First-principles data

formula; symmetry; method; best power factor with electrons, as a mean over directions, by a model fitted to full matrix elements [μW/(cm K²)]
ordered Mg0.5Cd0.5Se; #115; a model fitted to full electron-phonon transport (PBEsol, on bands fitted to HSE06's); 3.9
ordered Sc0.5In0.5N; #115; a model fitted to full electron-phonon transport (PBEsol, on bands fitted to HSE06's); 14